Computed values

| Crystal | Space group | Method | Fermi velocity vF (rms) [×10⁶ m/s] | Electron–phonon coupling-weighted log-average phonon energy ħω_log [meV] | Allen–Dynes root-mean-square phonon frequency ω2 [meV] | Eliashberg function moment 2∫ω α²F(ω) dω [meV²] | Phonon energy at which the cumulative electron-phonon coupling λ(ω) reaches half its total [meV] | ħω_max [meV] |
|---|---|---|---|---|---|---|---|---|
| Ge2 Lu1 Ni2 | I4/mmm, #139 | r²SCAN | 0.51 | 12 | 16 | 130 | 11 | 35 |